Computed values

Formula & Symmetry & Case & Functional & Remark & Formation energy [eV per atom] \\
\hline
Ba4Mg3 & R-3m & - & r²SCAN & - & 0.01 \\
rhombohedral Al$_3$NiZr$_2$ & R$\bar{3}$m & - & r²SCAN & - & -0.64 \\
Mn3Te2Cl4 & P21/c & - & r2SCAN+rVV10 & - & -1.17 \\
orthorhombic AuBaS$_3$Y & Cmcm & - & r²SCAN & - & -1.84 \\
tetragonal CaF$_4$Hg & P4/mmm & - & r2SCAN+rVV10 & - & -2.98 \\
orthorhombic FeLa$_2$NiSi$_4$ & Amm2 & - & N12 & - & -0.90 \\
monoclinic BaGaB$_4$O$_8$(OH)·H$_2$O & C2/c & - & r²SCAN & - & -2.31 \\
monoclinic Cs$_4$O$_{17}$Si$_4$U$_3$ & Cm & - & r2SCAN+U & - & -3.14 \\
CsKPbF6 & P3m1 & - & TPSS & doubtful: it includes the strain energy of another functional's geometry & -2.42 \\
MgPt3O6 & C2/m & - & HSE06 & - & -0.78 \\
PbLaInCl6 & P-31c & - & r2SCAN+rVV10 & - & -1.88 \\
In$_x$Rh$_{1-x}$N (x = 0.625) & P6$_3$mc & random alloy & r²SCAN & The cell didn't keep the structure that is given, since its atoms lie 0.29 Å (rms) from their sites, so its values are those of a distorted form & 0.31 \\
rhombohedral MoO$_6$V$_3$ & R3 & - & r2SCANh & - & -2.57 \\
monoclinic ordered Hf$_{0.5}$Ti$_{0.5}$NiSi$_4$ & P2/m & - & PBEsol & - & -0.42 \\
hexagonal Cu$_6$TaTi$_2$ & P6/mmm & - & MS2 & - & -0.09 \\
K2PbSb2 & Ibam & - & PBEsol & - & -0.21 \\